{"formula": "Al4Tl4P4SbAs3", "sg": "P3m1, no. 156", "xc": "DFT-PBEsol", "volume of the conventional unit cell [Å³]": 408.0, "number of formula units Z": 1}
{"formula": "Ti4Mn3Pd", "sg": "P4/mmm", "xc": "DFT (r2SCAN)", "remark": "doubtful", "unit cell volume [Å³]": 112.6, "number of formula units Z": 1, "volume per atom [Å³]": 14.07}
{"formula": "SnZrSiGeO8", "sg": "I-4m2, no. 119", "xc": "SevenNet-0 (machine-learned potential)", "unit cell volume (24 atoms) [Å³]": 280.6}
{"formula": "V2TeO7", "sg": "P213, no. 198", "xc": "DFT (r2SCAN)", "unit-cell volume [Å³]": 668.4, "number of atoms in the cell": 40, "volume per atom [Å³]": 16.71}
{"formula": "Si", "sg": "C2/m", "xc": "DFT (r2SCAN)", "volume of the conventional unit cell (16 atoms) [Å³]": 334.5}
{"formula": "Li2HgI4", "sg": "I-4", "xc": "revPBE+D3(BJ)", "unit cell volume (Z = 2) [Å³]": 483.6, "volume per atom [Å³]": 34.54}
{"formula": "Ca2SiSe4", "sg": "Ama2, no. 40", "xc": "DFT (r2SCAN)", "unit cell volume (Z = 4) [Å³]": 732.1}
{"formula": "ZrCuRbSe3", "sg": "Cmcm, no. 63", "xc": "r2SCAN+rVV10", "conventional cell volume [Å³]": 597.1, "number of atoms in the cell": 24, "volume per atom [Å³]": 24.88}
{"formula": "(H3O)2MgZr2(SO4)6·2H2O", "sg": "P1, no. 1", "xc": "r2SCAN+rVV10", "unit cell volume [Å³]": 530.2, "number of formula units Z": 1}
{"formula": "Ag2CdBaTe2F2", "sg": "P4mm, no. 99", "xc": "DFT-PBEsol", "unit cell volume (8 atoms) [Å³]": 175.5}
{"formula": "CaNa4SI4", "sg": "I4/mmm, no. 139", "xc": "DFT (r2SCAN)", "conventional cell volume (20 atoms) [Å³]": 615.4}
{"formula": "CuPd8Si2", "sg": "Immm, no. 71", "xc": "DFT (r2SCAN)", "unit cell volume (22 atoms) [Å³]": 315.8}